- ZnCaSrAs2 [Cmc2_1, #36]: r2SCAN+rVV10 hydrostatic bulk modulus 48.6 GPa
- Bi2Si2O7 [C2/m, #12]: DFT-r2SCAN hydrostatic bulk modulus 96.2 GPa
- Ruddlesden–Popper V2Sr3O7: r2SCAN+U hydrostatic bulk modulus 146 GPa
- Sc4ON [Imma, #74]: DFT-r2SCAN hydrostatic bulk modulus 112 GPa
- SrGa2B2O7 [Cmcm]: DFT-r2SCAN hydrostatic bulk modulus 89.5 GPa
- Hf3Ni8Ga [R3m]: DFT-r2SCAN hydrostatic bulk modulus 190 GPa
- NiTh [Pnma, #62]: DFT-r2SCAN hydrostatic bulk modulus 82.3 GPa
- Pt2Sr13 [P-1, #2]: DFT-r2SCAN hydrostatic bulk modulus 14.1 GPa
- BiAg2O3 [Pnn2, #34]: DFT-r2SCAN hydrostatic bulk modulus 105 GPa
- BaZr4(PO4)6 [R-3]: DFT-r2SCAN hydrostatic bulk modulus 57.1 GPa
- InPtZr6 [Pm-3, #200]: DFT-r2SCAN hydrostatic bulk modulus 117 GPa